DFT results

Formula & Symmetry & Theory & Result & experiment \\
\hline
orthorhombic lithium manganese protactinium selenide (LiMnPaSe4) & Imma, orthorhombic & r²SCAN+rVV10 & electron effective mass me* along the b direction 3.8 m0; electron mass parallel to the a-axis 11 m0 & - \\
orthorhombic cesium cadmium neptunium telluride (CsCdNpTe3) & Cmcm, orthorhombic & r²SCAN+rVV10 & electron mass parallel to the a-axis 1.5 m0; electron effective mass along the c axis 2.4 m0; electron effective mass me* along the b direction 23 m0 & - \\
monoclinic C8H6Cl2HgN4 & P2/c, monoclinic & r²SCAN+rVV10 & electron effective mass me* along the b direction 2.0 m0; effective electron mass at 5° to the c direction 5.0 m0; me* at 5° from the (100) plane normal 17 m0 & - \\
monoclinic rubidium holmium yttrium selenide (Rb3HoY2Se6) & C2/m, monoclinic & r²SCAN+rVV10 & electron mass parallel to the a-axis 0.47 m0; electron effective mass me* along the b direction 0.47 m0; out-of-plane (⊥ ab) electron effective mass m* 0.69 m0 & - \\
tetragonal cadmium indium selenide (CdIn2Se4) & I-42m, tetragonal & r²SCAN+rVV10 & in-plane (ab) electron effective mass 0.14 m0; electron effective mass along the c axis 0.16 m0 & CdIn2Se4 (phase not stated): electron mass = 0.15 m_e; CdIn2Se4 (α, P-42m): electron mass = 0.15 m_e (300 K, thermoelectric power) \\
GaCrTaO6 & P42nm & r²SCAN+U & in-plane (ab) electron effective mass 6.4 m0; electron effective mass along the c axis 6.7 m0 & - \\
Ba5InSe6 & C2/m & r²SCAN+rVV10 & effective electron mass at 14° to the c direction 6.0 m0; me* at 14° from the (100) plane normal 8.1 m0; electron effective mass me* along the b direction 13 m0 & - \\
trigonal cesium palladium telluride (CsPd2Te3) & P-3m1, trigonal & r²SCAN+rVV10 & in-plane (ab) electron effective mass 0.30 m0; electron effective mass along the c axis 6.8 m0 & - \\
monoclinic As2Se3 & P21/c & r²SCAN+rVV10 & electron effective mass me* along the b direction 0.54 m0; conduction-band effective mass at 4° from the normal to the (001) plane 0.90 m0; conduction-band effective mass at 4° from the a axis 1.7 m0 & As2Se3 (phase not stated): electron mass = 0.36 m_e \\
rhombohedral lithium silver tin chloride (LiAgSn2Cl6) & R3, rhombohedral & r²SCAN+rVV10 & in-plane (ab) electron effective mass 1.4 m0; electron effective mass along the c axis 1.3 m0 & - \\
TbHoCF2 & P3m1 & r2SCAN & in-plane (ab) electron effective mass 0.46 m0; electron effective mass along the c axis 0.85 m0 & - \\
monoclinic Nb12WO33 & - & r2SCAN & electron effective mass me* along the b direction 0.44 m0; conduction-band effective mass at 18° from the normal to the (001) plane 2.0 m0; conduction-band effective mass at 18° from the a axis 3.2 m0 & - \\